Computed values

* Be2MgN2 (P-3m1, #164): derived from diffusion Monte Carlo on cohesion (with LDA's fixed nodes, against r2SCAN+rVV10) downward DMC correction to the cohesive energy 0.31 eV/atom